Computed values

When TaGaAl2 in I4/mmm is calculated with r2SCAN (remark: metallic, and in good metals electrons carry most of the heat), the electronic thermal conductivity from the Wiedemann–Franz law at room temperature is 34 W m-1 K-1, the Pugh ratio (K/G) is 1.31, the speed of sound (longitudinal) is 6.02 km/s, the shear sound velocity is 3.70 km/s, the average elastic wave velocity v$_{m}$ is 4.08 km/s, the Debye temperature θ$_{D}$ is 486 K and the minimum lattice thermal conductivity is 1.2 W m-1 K-1.
When DyZn2 in Imma is calculated with r2SCAN (remark: metallic, and in good metals electrons carry most of the heat), the electronic thermal conductivity from the Wiedemann–Franz law at room temperature is 22 W m-1 K-1, the Pugh ratio (K/G) is 1.69, the speed of sound (longitudinal) is 3.99 km/s, the shear sound velocity is 2.29 km/s, the average elastic wave velocity v$_{m}$ is 2.55 km/s, the Debye temperature θ$_{D}$ is 282 K and the minimum lattice thermal conductivity is 0.66 W m-1 K-1.
We ran r2SCAN on MoIr$_{3}$ in P6$_{3}$/mmc (temp. 300 K) (remark: metallic, and in good metals electrons carry most of the heat; the lattice part leaves out scattering by electrons, so may be too high) and found that its electronic thermal conductivity from the Wiedemann–Franz law at room temperature is 50 W m-1 K-1, its κ$_{L}$,a is 14 W m-1 K-1, its κ$_{L}$ along b is 14 W m-1 K-1 and its κ$_{lat}$ (c axis) is 20 W m-1 K-1.
We ran r2SCAN on CaIrGa$_{3}$ in I4mm (remark: metallic, and in good metals electrons carry most of the heat) and found that its electronic thermal conductivity from the Wiedemann–Franz law at room temperature is 28 W m-1 K-1, its Pugh ratio (K/G) is 3.09, its speed of sound (longitudinal) is 3.91 km/s, its shear sound velocity is 1.86 km/s, its average elastic wave velocity v$_{m}$ is 2.09 km/s, its Debye temperature θ$_{D}$ is 232 K and its minimum lattice thermal conductivity is 0.59 W m-1 K-1.
We ran r2SCAN on ZrAgGa$_{2}$ in P4/mmm (remark: metallic, and in good metals electrons carry most of the heat) and found that its electronic thermal conductivity from the Wiedemann–Franz law at room temperature is 46 W m-1 K-1, its Pugh ratio (K/G) is 2.03, its speed of sound (longitudinal) is 4.83 km/s, its shear sound velocity is 2.63 km/s, its average elastic wave velocity v$_{m}$ is 2.94 km/s, its Debye temperature θ$_{D}$ is 337 K and its minimum lattice thermal conductivity is 0.83 W m-1 K-1.
When Fe$_{2}$Co$_{4}$AlSi in R-3m is calculated with r2SCAN (remark: metallic, and in good metals electrons carry most of the heat), the Wiedemann–Franz estimate of the electron thermal conductivity in PBEsol at room temperature is 120 W m-1 K-1, the Pugh ratio (K/G) is 1.76, the speed of sound (longitudinal) is 7.17 km/s, the shear sound velocity is 4.07 km/s, the average elastic wave velocity v$_{m}$ is 4.53 km/s, the Debye temperature θ$_{D}$ is 604 K and the minimum lattice thermal conductivity is 1.7 W m-1 K-1.
When MnPd$_{2}$Pt$_{5}$ in I4/mmm is calculated with r2SCAN (remark: metallic, and in good metals electrons carry most of the heat), the Wiedemann–Franz estimate of the electron thermal conductivity in PBEsol at room temperature is 67 W m-1 K-1, the Pugh ratio (K/G) is 2.94, the speed of sound (longitudinal) is 4.36 km/s, the shear sound velocity is 2.11 km/s, the average elastic wave velocity v$_{m}$ is 2.37 km/s, the Debye temperature θ$_{D}$ is 286 K and the minimum lattice thermal conductivity is 0.78 W m-1 K-1.
When Mg$_{2}$Pt in I4/mcm is calculated with r2SCAN (remark: metallic, and in good metals electrons carry most of the heat), the electronic thermal conductivity from the Wiedemann–Franz law at room temperature is 69 W m-1 K-1, the Pugh ratio (K/G) is 1.76, the speed of sound (longitudinal) is 4.31 km/s, the shear sound velocity is 2.45 km/s, the average elastic wave velocity v$_{m}$ is 2.72 km/s, the Debye temperature θ$_{D}$ is 305 K and the minimum lattice thermal conductivity is 0.73 W m-1 K-1.
We ran r2SCAN on MnRh3Ga2 in P-3m1 (remark: metallic, and in good metals electrons carry most of the heat) and found that its Wiedemann–Franz estimate of the electron thermal conductivity in PBEsol at room temperature is 74 W m-1 K-1, its Pugh ratio (K/G) is 2.14, its speed of sound (longitudinal) is 5.67 km/s, its shear sound velocity is 3.05 km/s, its average elastic wave velocity v$_{m}$ is 3.40 km/s, its Debye temperature θ$_{D}$ is 424 K and its minimum lattice thermal conductivity is 1.1 W m-1 K-1.
When NbSn$_{2}$ in Fddd (temp. 300 K) is calculated with r2SCAN (remark: metallic, and in good metals electrons carry most of the heat; the lattice part leaves out scattering by electrons, so may be too high), the electronic thermal conductivity from the Wiedemann–Franz law at room temperature is 5.6 W m-1 K-1, the κ$_{ph}$ is 2.2 W m-1 K-1, the monoisotopic lattice thermal conductivity is 2.2 W m-1 K-1, the lattice thermal conductivity of a polycrystal with 100 nm grains is 1.5 W m-1 K-1, the phononic thermal diffusivity is 1.3 mm²/s, the volumetric specific heat at constant volume is 1.77 MJ/(m³ K) and the heat-capacity-weighted anharmonic linewidth (% of frequency) is 6.8.
We ran r2SCAN on Zr$_{5}$Al$_{2}$C$_{3}$ in R-3m (remark: metallic, and in good metals electrons carry most of the heat) and found that its electronic thermal conductivity from the Wiedemann–Franz law at room temperature is 25 W m-1 K-1, its Pugh ratio (K/G) is 1.33, its speed of sound (longitudinal) is 7.20 km/s, its shear sound velocity is 4.41 km/s, its average elastic wave velocity v$_{m}$ is 4.87 km/s, its Debye temperature θ$_{D}$ is 569 K and its minimum lattice thermal conductivity is 1.4 W m-1 K-1.
We ran r2SCAN on Ni$_{4}$PdAlP in P4/mmm (remark: metallic, and in good metals electrons carry most of the heat) and found that its electronic thermal conductivity from the Wiedemann–Franz law at room temperature is 62 W m-1 K-1, its Pugh ratio (K/G) is 2.08, its speed of sound (longitudinal) is 6.44 km/s, its shear sound velocity is 3.49 km/s, its average elastic wave velocity v$_{m}$ is 3.89 km/s, its Debye temperature θ$_{D}$ is 508 K and its minimum lattice thermal conductivity is 1.4 W m-1 K-1.
When Sc$_{2}$N in P6$_{3}$mc is calculated with r2SCAN (remark: metallic, and in good metals electrons carry most of the heat), the electronic thermal conductivity from the Wiedemann–Franz law at room temperature is 18 W m-1 K-1, the Pugh ratio (K/G) is 1.96, the speed of sound (longitudinal) is 6.99 km/s, the shear sound velocity is 3.85 km/s, the average elastic wave velocity v$_{m}$ is 4.29 km/s, the Debye temperature θ$_{D}$ is 507 K and the minimum lattice thermal conductivity is 1.3 W m-1 K-1.
We ran r2SCAN on D03 TaW$_{3}$ (temp. 300 K) (remark: metallic, and in good metals electrons carry most of the heat; the lattice part leaves out scattering by electrons, so may be too high) and found that its electronic thermal conductivity from the Wiedemann–Franz law at room temperature is 160 W m-1 K-1, its κ$_{ph}$ is 130 W m-1 K-1, its monoisotopic lattice thermal conductivity is 160 W m-1 K-1, its lattice thermal conductivity of a polycrystal with 100 nm grains is 49 W m-1 K-1, its phononic thermal diffusivity is 54 mm²/s, its volumetric specific heat at constant volume is 2.41 MJ/(m³ K) and its heat-capacity-weighted anharmonic linewidth (% of frequency) is 0.074.
When HfGeSi in Cmcm is calculated with r2SCAN (remark: metallic, and in good metals electrons carry most of the heat), the electronic thermal conductivity from the Wiedemann–Franz law at room temperature is 37 W m-1 K-1, the Pugh ratio (K/G) is 1.47, the speed of sound (longitudinal) is 5.18 km/s, the shear sound velocity is 3.09 km/s, the average elastic wave velocity v$_{m}$ is 3.42 km/s, the Debye temperature θ$_{D}$ is 396 K and the minimum lattice thermal conductivity is 0.95 W m-1 K-1.
We ran r2SCAN on Sc$_{5}$HfN$_{5}$ in C2/m (remark: metallic, and in good metals electrons carry most of the heat) and found that its electronic thermal conductivity from the Wiedemann–Franz law at room temperature is 37 W m-1 K-1, its Pugh ratio (K/G) is 1.32, its speed of sound (longitudinal) is 8.24 km/s, its shear sound velocity is 5.06 km/s, its average elastic wave velocity v$_{m}$ is 5.58 km/s, its Debye temperature θ$_{D}$ is 716 K and its minimum lattice thermal conductivity is 1.9 W m-1 K-1.
When Ti2Pd3 in Cmcm is calculated with r2SCAN (remark: metallic, and in good metals electrons carry most of the heat), the electronic thermal conductivity from the Wiedemann–Franz law at room temperature is 15 W m-1 K-1, the Pugh ratio (K/G) is 4.03, the speed of sound (longitudinal) is 5.04 km/s, the shear sound velocity is 2.18 km/s, the average elastic wave velocity v$_{m}$ is 2.46 km/s, the Debye temperature θ$_{D}$ is 294 K and the minimum lattice thermal conductivity is 0.84 W m-1 K-1.
We ran r2SCAN on Li$_{2}$Si in R-3m (remark: metallic, and in good metals electrons carry most of the heat) and found that its electronic thermal conductivity from the Wiedemann–Franz law at room temperature is 41 W m-1 K-1, its Pugh ratio (K/G) is 1.25, its speed of sound (longitudinal) is 7.10 km/s, its shear sound velocity is 4.42 km/s, its average elastic wave velocity v$_{m}$ is 4.87 km/s, its Debye temperature θ$_{D}$ is 567 K and its minimum lattice thermal conductivity is 1.4 W m-1 K-1.
When Ti2TaC2 in C2/c is calculated with r2SCAN (remark: metallic, and in good metals electrons carry most of the heat), the electronic thermal conductivity from the Wiedemann–Franz law at room temperature is 31 W m-1 K-1, the Pugh ratio (K/G) is 1.48, the speed of sound (longitudinal) is 6.91 km/s, the shear sound velocity is 4.12 km/s, the average elastic wave velocity v$_{m}$ is 4.56 km/s, the Debye temperature θ$_{D}$ is 585 K and the minimum lattice thermal conductivity is 1.6 W m-1 K-1.